DFT results

1. AlSb (110) (F-43m) grown on CdSnAs2 (110) (I-42d): r2SCAN+rVV10 with dielectric-dependent hybrid r2SCAN band edges (remark: not checked against measurements) barrier height for holes going from the film to the substrate 0.10 eV, barrier height for electrons going from the substrate to the film 1.59 eV
2. Pnma LaYO3(110) on P-3m1 CaMg2N2(0001): r2SCAN+rVV10 with HSE06 band edges barrier height for holes going from the film to the substrate -2.02 eV, barrier height for electrons going from the substrate to the film 1.03 eV